Calculations on Cs2La3BiTe4 (Immm) with r2SCAN+rVV10 yield a magnetic moment of 0.00 μB per formula unit. Calculations on Re4 Tc1 (No. 194) with r2SCAN yield a magnetic moment of 0.00 μB per formula unit. Calculations on RhTe (P63/mmc) with r2SCAN yield a magnetic moment of 0.00 μB per formula unit. With r2SCAN, we obtain for Al12 Co16 Li1 Na1 Si4 Sr4 (No. 123) a magnetic moment of 0.00 μB per formula unit. With PBE+U, we obtain for Eu2 Li1 Si3 (No. 12) (remark: other calculations of this phase find no net moment) a magnetic moment of 14.21 μB per formula unit. Calculations on MnS2 (P21/m) with r2SCAN+rVV10 yield a magnetic moment of 0.00 μB per formula unit. Calculations on Ge1 Sb1 Ti1 (No. 129) with r2SCAN+rVV10 yield a magnetic moment of 0.00 μB per formula unit. With r2SCAN, we obtain for Ca2 Cs1 O10 V3 (No. 123) a magnetic moment of 0.00 μB per formula unit. With r2SCAN, we obtain for Ce1 O16 Th7 (No. 69) a magnetic moment of 0.00 μB per formula unit. With r2SCAN, we obtain for Cu1 F6 H1 Rb1 (No. 1) a magnetic moment of 0.00 μB per formula unit. With r2SCAN, we obtain for O6 Rh1 Sc1 Sr3 (No. 167) a magnetic moment of 0.00 μB per formula unit. With r2SCAN, we obtain for Ag2 Ca3 Ni7 (No. 166) a magnetic moment of 1.91 μB per formula unit. Calculations on Cu1 In1 S1 Te1 (No. 9) with HSE06+D3 yield a magnetic moment of 0.00 μB per formula unit. Calculations on B2 C1 Er1 (No. 51) with HSE06 (remark: another spin order may be lower) yield a magnetic moment of 2.94 μB per formula unit. Calculations on berlinite AlPO$_4$ (No. 154) with PBE yield a magnetic moment of 0.00 μB per formula unit. Calculations on Mn2P3 (Pcca) with r2SCAN (remark: the magnetic order is undecided) yield a magnetic moment of 0.00 μB per formula unit.